Simulation summary

compound & space group & system & theory & remark & ZPL of the conduction-band-to-defect transition (initial charge state -3) [eV] & Franck–Condon shift for electron capture at charge -3 [eV] & average phonon energy for electron capture in charge state -3 [meV] & lower-bound estimate of the Huang–Rhys parameter S for electron trapping in charge state -3 & configuration-coordinate crossing-point barrier for electron capture by the -3 charge state [eV] & luminescence peak if a centre of charge -3 captures an electron radiatively [eV] \\
\hline
Hf3Ba2O8 & C2/m, no. 12 & hafnium monovacancy, site 4h at 0 0.26 0.5 & r²SCAN with HSE06 band edges & further charges may be stable & 3.31 & 1.33 & 45 & 29.5 & 0.73 & 1.97 \\